Calculated properties

SrCuSn₂ in Cmcm, No. 63, rhodium dissolved at low concentration; r2SCAN (remark: it replaces Cu); dissolution energy at saturation: 0.05 eV; relaxation volume ΔV_rel: 0.4 Å³ per solute atom
Ca5Ir3O12 in P-62m, dilute Pt solute; r2SCAN (remark: it replaces Ir); dissolution energy at saturation: -0.27 eV; relaxation volume ΔV_rel: 0.6 Å³ per solute atom
B2 RuSi, barium dissolved at low concentration; r2SCAN (remark: it replaces Si); dissolution energy at saturation: 5.94 eV; relaxation volume ΔV_rel: 19.4 Å³ per solute atom
Mo3Al8 in C2/m, dilute Zr solute; r2SCAN (remark: it replaces Mo); dissolution energy at saturation: 1.12 eV; relaxation volume ΔV_rel: 8.4 Å³ per solute atom
Ti₃NbN₄ in Pm3̄m, No. 221, dilute O on the N site; r2SCAN; dissolution energy at saturation: 0.25 eV; relaxation volume ΔV_rel: 1.3 Å³ per solute atom
C54-TiSi₂, zinc dissolved at low concentration; r2SCAN (remark: it replaces Si); dissolution energy at saturation: 1.10 eV; relaxation volume ΔV_rel: 3.7 Å³ per solute atom
Zr₂Si in I4/mcm, No. 140, hafnium dissolved at low concentration; r2SCAN (remark: it replaces Zr); dissolution energy at saturation: 0.02 eV; relaxation volume ΔV_rel: -1.4 Å³ per solute atom
Mo₃S₄ in R3̄, No. 148, copper dissolved at low concentration; r2SCAN (remark: it replaces S); dissolution energy at saturation: 1.61 eV; relaxation volume ΔV_rel: 2.6 Å³ per solute atom
awaruite (FeNi₃), cobalt dissolved at low concentration; r2SCAN (remark: it replaces Ni); dissolution energy at saturation: 0.05 eV; relaxation volume ΔV_rel: 0.1 Å³ per solute atom; impurity magnetic moment: 1.9 μ_B
tau4-FeAl₃Si₂ in Pbcn, No. 60, indium dissolved at low concentration; r2SCAN (remark: it replaces Al); dissolution energy at saturation: 1.02 eV; relaxation volume ΔV_rel: 6.6 Å³ per solute atom
Nb₃B₄ in Immm, No. 71, aluminum dissolved at low concentration; r2SCAN (remark: it replaces Nb); dissolution energy at saturation: 0.95 eV; relaxation volume ΔV_rel: -2.8 Å³ per solute atom
V₃Se₄ in C2/m, No. 12, aluminum dissolved at low concentration; r2SCAN (remark: it replaces V); dissolution energy at saturation: 0.28 eV; relaxation volume ΔV_rel: 3.5 Å³ per solute atom